DFT results

| Formula | Space group | Theory | Remark | Result |
|---|---|---|---|---|
| Nb5Ga2C4 | P63/mmc, #194 | GGA-PBEsol | - | volume of the conventional unit cell 287.5 Å³; number of formula units Z 2 |
| Hg2SSe | I41/amd, #141 | MACE-MPA-0 (machine-learned potential) | - | unit cell volume 371.8 Å³; number of atoms in the cell 16; volume per atom 23.23 Å³ |
| TaW2S4Te2 | Cm, #8 | rev-vdW-DF2 | - | unit-cell volume (Z = 2) 377.1 Å³ |
| Mn2BrCl3 | P21, #4 | r2SCAN+U | - | unit cell volume 286.2 Å³; number of atoms in the cell 12 |
| scheelite-type hafnium orthosilicate | - | GGA-PBE | - | volume of the conventional unit cell (Z = 4) 237.0 Å³; volume per atom 9.875 Å³ |
| pyrochlore erbium stannate | - | r²SCAN | - | unit cell volume (88 atoms) 1103 Å³; volume per atom 12.53 Å³ |
| U4Os7Si6 | Im-3m, #229 | r²SCAN | - | cell volume V (34 atoms) 556.2 Å³; volume per atom 16.36 Å³ |
| Er3Pt4 | R-3, #148 | r²SCAN | - | unit cell volume (hexagonal axes) 829.1 Å³; number of atoms in the cell 42 |
| Fe3Rh | Fm-3m | revTPSS | - | unit cell volume 195.5 Å³; number of formula units Z 4; volume per atom 12.22 Å³ |
| MnFeIr4 | Pmmm, #47 | r²SCAN | - | conventional cell volume 82.26 Å³; number of atoms in the cell 6; volume per atom 13.71 Å³ |
| Ba2Sr5B4S13 | C2/c | HSE | - | unit cell volume (96 atoms) 2301 Å³ |
| ScMgNiAl | C2/m, #12 | r²SCAN | - | unit cell volume (Z = 4) 277.0 Å³; volume per atom 17.31 Å³ |
| Na5Co2F12 | P1, #1 | PBE+U | - | volume of the unit cell (19 atoms) 253.1 Å³; volume per atom 13.32 Å³ |
| SrBi2O4 | C2/m, #12 | r2SCAN+rVV10 | - | unit-cell volume 498.7 Å³; number of atoms in the cell 28; volume per atom 17.81 Å³ |
| ZrVSb | I4/mmm, #139 | optB86b-vdW | - | volume of the unit cell (Z = 4) 232.6 Å³ |
| TaNbW2S8 | Pmm2, #25 | DFT-LDA | - | cell volume 213.6 Å³; number of atoms in the cell 12 |
| rutile stannic oxide | - | WC | - | cell volume V 75.50 Å³; number of formula units Z 2 |
| SnGe2Sb | P-3m1, #164 | r2SCAN+rVV10 | - | unit cell volume (Z = 20) 2064 Å³; volume per atom 25.80 Å³ |
| KB2F7 | Pca21 | r²SCAN | - | cell volume V 540.4 Å³; number of formula units Z 4 |
| Na3CuFe3O8 | R-3m, #166 | r2SCAN+U | - | volume of the unit cell (hexagonal axes) 496.8 Å³; number of atoms in the cell 45 |
| CSi2 | P3m1, #156 | MACE-MPA-0 (machine-learned potential) | - | cell volume 152.9 Å³; number of atoms in the cell 12; volume per atom 12.74 Å³ |
| Ta3As5 | Pmmm | GGA-PBE | - | volume of the conventional unit cell (8 atoms) 138.2 Å³ |
| ZrHfS3Te | P3m1, #156 | r2SCAN+rVV10 | - | unit cell volume (6 atoms) 149.5 Å³; volume per atom 24.91 Å³ |
| cubic cesium tin triiodide | Pm-3m, #221 | r2SCAN+rVV10 | - | unit-cell volume (5 atoms) 233.1 Å³ |
| SrBiO3 | R-3 | GGA-PBEsol | - | unit-cell volume (hexagonal axes, Z = 6) 469.3 Å³ |
| tetragonal bismuth oxide bromide | - | vdW-DF-cx | - | cell volume (6 atoms) 124.6 Å³ |
| Hg3GeI2 | Cmce | r2SCAN+rVV10 | - | unit cell volume (Z = 8) 1730 Å³ |
| BaCaPtAl | R3m, #160 | r²SCAN | - | unit-cell volume (hexagonal axes, Z = 3) 406.0 Å³ |
| epsilon-Bi2O3 | Pccn | CHGNet 0.3.0 (machine-learned potential) | doubtful: it relaxed to a cell whose proportions differ from the given one's by over 8% | volume of the unit cell (20 atoms) 403.2 Å³ |
| Al3GaO6 | R3, #146 | GGA-PBEsol | - | cell volume V (hexagonal axes) 265.4 Å³; number of formula units Z 3; volume per atom 8.845 Å³ |
| ZrTaN2 | R-3m, #166 | r²SCAN | - | unit cell volume (hexagonal axes, Z = 3) 135.2 Å³ |
| Sb4SSeTe4 | Cm | PBE+D3(BJ) | - | unit cell volume 581.2 Å³; number of atoms in the cell 20 |